Computed values

AlSeBr7 (space group Pc)
functional: r²SCAN+rVV10
B/G: 2.54
longitudinal speed of sound: 2.19 km s⁻¹
transverse sound velocity: 1.11 km s⁻¹
mean sound speed: 1.25 km s⁻¹
θD: 115 K
minimum phonon thermal conductivity: 0.24 W/(m·K)